DFT results

Q: What does DFT (r2SCAN) give for In4Ge [C2/m]?
A: The imaginary part of the interband dielectric function at 0.5 eV is 102, the imaginary part of the interband dielectric function at 0.75 eV is 105, the imaginary part of the interband dielectric function at 1 eV is 59, the imaginary part of the interband dielectric function at 1.25 eV is 43, the imaginary part of the interband dielectric function at 1.5 eV is 37 and the imaginary part of the interband dielectric function at 2 eV is 25.